DFT results

Within r2SCAN+rVV10 with HSE06 band edges, V(N) in P2N6H10S in P21/c (Wyckoff position 4e at (0.17, 0.62, 0.68), chemical potentials fixed by the host's decomposition products) (remark: further charges may be stable) is found to have a formation energy with the Fermi level at midgap of 1.82 eV.